V2Se3SN6Cl4 (space group P1)
functional: HSE06+D3
unit cell volume: 321.6 Å³
number of formula units Z: 1

C6H8O2 (space group C2/c, #15)
functional: rVV10
remark: doubtful: two programs disagree under rVV10
unit-cell volume (128 atoms): 1126 Å³

UB2 (space group P6/mmm)
functional: MACE-MPA-0 (a learned potential that was trained on PBE), at its own relaxed structure and not DFT's
unit cell volume: 32.82 Å³
number of atoms in the cell: 3

monoclinic PrSc3(BO3)4
functional: DFT (r2SCAN)
unit-cell volume (80 atoms): 884.8 Å³
volume per atom: 11.06 Å³

CuAl2-type CuIn2 (space group I4/mcm)
functional: MACE-MPA-0 (machine-learned potential)
unit cell volume (Z = 4): 243.5 Å³

Hf4CdC3 (space group P63/mmc)
functional: DFT (r2SCAN)
conventional cell volume: 239.9 Å³
number of atoms in the cell: 16

TaNbMo2 (space group P4/mmm, #123)
functional: PET-OMAD-S (machine-learned potential)
unit cell volume: 65.19 Å³
number of formula units Z: 1

Zn3InAlN4 (space group Pc)
functional: DFT (r2SCAN)
unit cell volume (72 atoms): 876.2 Å³

K2MgSiS4 (space group I-42m, #121)
functional: DFT (r2SCAN)
cell volume V: 375.7 Å³
number of atoms in the cell: 16

Zn2PtAg (space group P4/mmm, #123)
functional: SevenNet-l3i5 (machine-learned potential)
unit cell volume (4 atoms): 61.34 Å³
volume per atom: 15.34 Å³

MoO2 (space group Pa-3)
functional: SCAN+rVV10
unit-cell volume (Z = 4): 124.5 Å³
volume per atom: 10.37 Å³

In2TiN3 (space group Cmmm, #65)
functional: DFT (r2SCAN)
cell volume: 283.4 Å³
number of atoms in the cell: 24

half-Heusler YNiBi (space group F-43m, #216)
functional: DFT (r2SCAN)
cell volume: 268.4 Å³
number of atoms in the cell: 12

Zn5HgSTe5 (space group Cm, #8)
functional: DFT (PBEsol)
volume of the unit cell: 656.8 Å³
number of formula units Z: 2

MnAu5Ag2 (space group I4/mmm)
functional: DFT (PBEsol)
conventional cell volume (Z = 2): 264.5 Å³

CaSeO4 (space group Cmcm, #63)
functional: MACE-MPA-0 (machine-learned potential)
unit-cell volume (Z = 4): 353.6 Å³

ZnAl2SnO5 (space group C2/m, #12)
functional: r2SCAN+rVV10
unit cell volume: 826.6 Å³
number of atoms in the cell: 72

YSc2SnN (space group P4/mmm)
functional: DFT (r2SCAN)
cell volume: 95.65 Å³
number of formula units Z: 1

CsRb2MoF6 (space group P2_1/c, #14)
functional: r2SCAN+U
volume of the conventional unit cell: 416.4 Å³
number of formula units Z: 2
volume per atom: 20.82 Å³

SrMg2Ag2Sn2 (space group R-3m)
functional: DFT (PBEsol)
volume of the unit cell (hexagonal axes, Z = 3): 495.0 Å³

Mg3Se2Te (space group P3m1, #156)
functional: DFT (r2SCAN)
volume of the unit cell: 171.3 Å³
number of formula units Z: 1

N2OI (space group R-3m, #166)
functional: rev-vdW-DF2
volume of the unit cell (hexagonal axes, 24 atoms): 372.9 Å³
volume per atom: 15.54 Å³

Li2Mn3Si2O8 (space group P1)
functional: r2SCAN+U
unit cell volume: 557.6 Å³
number of atoms in the cell: 45

Sc2TiRu3Si3 (space group Amm2, #38)
functional: DFT (PBEsol)
unit-cell volume: 263.7 Å³
number of atoms in the cell: 18